Simulation summary

[DFT-HSE06] Mg2Zn4Se5S in P1, triclinic: unit cell volume (12 atoms) = 283.5 Å³, volume per atom = 23.62 Å³
[optB88-vdW] YAg4Al in F-43m: unit cell volume (Z = 4) = 473.2 Å³